DFT results

hexagonal NaNbO2 (P6_3/mmc, No. 194) | r²SCAN+SOC | undoped Seebeck coefficient at 900 K in the density-of-states scattering model 917 uV/K
CoIn6Sn2 (P-62m) | r2SCAN meta-GGA | G 11.9 GPa | Young's modulus 33.2 GPa | Poisson's ratio σ 0.39 | density 7.61 g/cc | hydrostatic bulk modulus 50.4 GPa | universal anisotropy index (5G_V/GR + KV/KR − 6) 5.1
10H-silicon carbide (P3m1, No. 156), pressurized to 8 GPa | r2SCAN meta-GGA | lowest optical phonon frequency at Γ (imaginary shown as negative) 94.61 cm⁻¹ | mean electronic dielectric constant ε∞ 6.534 | n∞ (orientational average) 2.556 | birefringence Δn (ne − no) 0.044; vs observed: SiC (6H, P63mc) at ambient pressure: refractive index 2.72; SiC (phase not stated) at ambient pressure: electronic permittivity 6.7 (table mostly at 300 K); SiC (α (4H or 6H)) at ambient pressure: size of the birefringence 0.043 (single crystal, at 589 nm)
triclinic Ga4O9Sr3 (P-1, No. 2) | r2SCAN meta-GGA | r.m.s. amplitude of vibration of oxygen parallel to the a axis at 298 K 0.110 Å | rms vibrational amplitude of O in the b direction at 298 K 0.101 Å | r.m.s. amplitude of thermal vibration of O along the c-axis at T = 298 K 0.102 Å
rhombohedral F6MnSn (R-3, No. 148) | r²SCAN+U | per cent change in a-axis length for a unit-cell volume change of 1 per cent 0.57 | % change in c per 1% change in cell volume -0.14
antiperovskite AlCPr3 | r2SCAN meta-GGA | reflectivity at 450 nm 51 % | reflectivity at 550 nm 54 % | reflectivity at 633 nm 50 % | reflectivity at 650 nm 49 %
triclinic C13H10O4 (P-1, No. 2) | r²SCAN+rVV10 | E_hull 221 meV per atom | crystal binding energy relative to isolated atoms 5.28 eV per atom | density 1.52 g/cc
PtS2 (P63mc), on the lattice of PbS2 | HSE12s | computed band gap Eg 1.34 eV; vs observed: unstrained PtS2 (P-3m1): band gap 0.95 eV (layer-type structure)
tetragonal OsSi3Sm (I4mm, No. 107) | r2SCAN meta-GGA | ε2^inter(0.5 eV) 9.9 | ε2^inter(0.75 eV) 14 | ε2^inter(1 eV) 32 | ε2^inter(1.25 eV) 30 | ε2^inter(1.5 eV) 24 | ε2^inter(2 eV) 24
cubic IrSn (Pm-3m, No. 221) | HSE06 hybrid DFT | mean density of states in a window of roughly ±0.2 eV centred on EF 0.691 states/eV per atom | ⟨vF⟩ 6.107 10⁵ m/s | energy per atom referenced to the P63/mmc structure 356.4 meV per atom
monoclinic C4RuSr3 (C2/m, No. 12) | r2SCAN meta-GGA | color coordinate L* 69 | a* value -4 | b* (CIELAB color) 8 | C* value in CIELAB color space 9
BaPt2Bi2 (P21/m) | r²SCAN+rVV10 | density 12.1 g/cc
tetragonal dizirconium carbide (P4_2/mnm, No. 136) | r2SCAN meta-GGA | Zr 4d partial density of states at the Fermi level per eV per Zr atom 0.81 | C 2p partial density of states at the Fermi level per eV per C atom 0.094
Ti5Nb5Ge6 (Amm2) | r2SCAN meta-GGA | average Bader charge of Ti 1.13 e | average Bader charge of Nb 0.65 e | average Bader charge of Ge -1.49 e
monoclinic Cs3KO5Sb2 (Cm, No. 8) | r²SCAN+rVV10 shifted to the HSE06 gap | refractive index at 589 nm in a direction 20° from the a axis 1.84 | index of refraction at 589 nm for light polarized 30° from the c-axis 1.90 | refractive index along the b axis at 589 nm 1.91
Mo5Si3 in contact with Si(111), with interfacial Be | r2SCAN meta-GGA | interface energy 1.29 J/m^2
TaNb2Se4S2 (Cm) | HSE06 hybrid DFT | computed minimum direct band gap 0.39 eV
monoclinic ordered Cs0.2K0.8H (C2/m, No. 12) | DFT-LDA (remark: doubtful: it includes the strain energy of another functional's geometry) | formation energy from the elements -0.29 eV per atom
tetragonal Mg2Pd3Sc (P4/mmm, No. 123), under uniaxial strain of +1.5% in the [110] direction | sX-LDA | computed band gap Eg 0.00 eV
antifluorite potassium telluride, F_Te | r²SCAN+rVV10 with HSE06 band edges | 0–0 transition energy for hole capture starting from charge state 0 2.07 eV | structural relaxation energy after a defect of charge 0 captures a hole 0.51 eV | mean energy of the phonons coupled to hole capture by a centre of charge 0 15 meV | lower limit of the Huang-Rhys parameter for hole capture at q = 0 33.8 | classical barrier for nonradiative hole capture in charge state 0 1.19 eV | luminescence peak if a centre of charge 0 captures a hole radiatively 1.56 eV
rhombohedral AsCa2I (R-3m, No. 166) | r²SCAN+rVV10 | highest lattice vibrational frequency 259 cm⁻¹ | frequency of the highest longitudinal optical (LO) mode at the Γ point 259 cm⁻¹ | phonon band centre 136 cm⁻¹ | Debye characteristic temperature from the first moment of the phonon spectrum 262 K | max. phononic bandgap width 13 cm⁻¹ | ZPVE 25.4 meV per atom
BaCuScTeSe2 (Cmcm) | r²SCAN+rVV10 with independent particles and HSE06's gap, at long wavelengths | independent-particle birefringence Δn in the long-wavelength limit 0.244 | zero-frequency IPA refractive index n(0) 2.80
3R-CCl2Lu2 | HSE06+SOC | undoped electrical conductivity over relaxation time along the a axis at 900 K 0.0014 ×10¹⁸ per Ω m s
monoclinic Cu2Pd4Pt3 (C2/m, No. 12) | r2SCAN meta-GGA | Pd 4d orbital occupancy per atom 9.3 | Pd 4d-band center vs. EF (occupied states) -2.73 eV | Pt 5d orbital occupancy per atom 9.0 | Pt 5d-band center vs. EF (occupied states) -3.03 eV | Cu 3d orbital occupancy per atom 9.8 | Cu 3d-band center vs. EF (occupied states) -2.07 eV